Simulation summary

AgYAsBr (space group No. 164); r²SCAN+rVV10; volume of the conventional unit cell (8 atoms) 202.9 Å³